DFT results

KCd13 (Fm-3c) by DFT (r2SCAN) → energy above hull 0.0 meV/atom, cohesive energy 1.14 eV/atom, states at Fermi level 0.16 per eV per atom, unenhanced Sommerfeld coefficient 5.3 mJ/(mol K²), density 7.51 g/cm³
Rb2PbO3 (Cmc21) by DFT (r2SCAN) → vibrational entropy (50 K) 34.2 J/(mol K), vibrational entropy (100 K) 83.4 J/(mol K), vibrational entropy (200 K) 154.8 J/(mol K), vibrational entropy (298 K) 205.2 J/(mol K), vibrational entropy (600 K) 303.0 J/(mol K), vibrational entropy (1000 K) 377.4 J/(mol K)
Zr3Ni (P4/mmm) by DFT (r2SCAN) → energy above hull 60 meV/atom, cohesive energy 5.60 eV/atom, states at Fermi level 0.81 per eV per atom, unenhanced Sommerfeld coefficient 7.60 mJ/(mol K²), density 7.05 g/cm³
ZrTiAl2 (P4/mmm) by DFT (r2SCAN) → energy above hull 58 meV/atom, cohesive energy 4.83 eV/atom, states at Fermi level 0.78 per eV per atom, unenhanced Sommerfeld coefficient 7.36 mJ/(mol K²), density 4.54 g/cm³
SrPd2SnAs (P4/nmm) by DFT (r2SCAN) → energy above hull 70 meV/atom, cohesive energy 4.01 eV/atom, states at Fermi level 0.47 per eV per atom, unenhanced Sommerfeld coefficient 5.55 mJ/(mol K²), density 7.49 g/cm³, formation energy with spin-orbit coupling -0.777 eV/atom
Y6Ag5Au (Cmmm) by DFT (r2SCAN) → energy above hull 1 meV/atom, cohesive energy 3.97 eV/atom, states at Fermi level 0.59 per eV per atom, unenhanced Sommerfeld coefficient 16.8 mJ/(mol K²), density 7.43 g/cm³, formation energy with spin-orbit coupling -0.436 eV/atom
HfTaCAs (P63mc) by DFT (r2SCAN) → energy above hull 0.0 meV/atom, cohesive energy 7.13 eV/atom, states at Fermi level 0.16 per eV per atom, unenhanced Sommerfeld coefficient 1.48 mJ/(mol K²), density 12.46 g/cm³, formation energy with spin-orbit coupling -0.926 eV/atom
Hf2FeGa3 (P63/mmc) by DFT (r2SCAN) → energy above hull 34 meV/atom, cohesive energy 4.76 eV/atom, states at Fermi level 0.45 per eV per atom, unenhanced Sommerfeld coefficient 6.42 mJ/(mol K²), density 10.77 g/cm³, formation energy with spin-orbit coupling -0.440 eV/atom